PBEsol+DMFT at 600 K with a fixed double counting predicts that rhombohedral Co5GaMn4 (R-3m, No. 166) (double counting: fixed, bands: pbesol, kelvin: 600) has a proportion of states on the magnetic ions at the poorer edge of the DMFT band gap, defined as 0 if the gap is absent or set by a broad band of 0.00 % and an average long-lived magnetic moment of the Mn atoms from DMFT of 3.33 μB. DFT-r2SCAN predicts that cubic AgAlCr4S8 (F-43m, No. 216) (temperature: 600 K) has a lattice contribution to the thermal conductivity of 3.7 W m-1 K-1, a phonon thermal conductivity of the isotopically pure crystal of 3.7 W m-1 K-1, a lattice thermal conductivity at a grain size of 100 nm of 2.2 W m-1 K-1, a phonon thermal diffusivity of 1.7 mm²/s, a volumetric heat capacity at constant volume of 2.18 MJ/(m³ K) and a heat-capacity-weighted anharmonic phonon linewidth as a percentage of frequency of 1.6.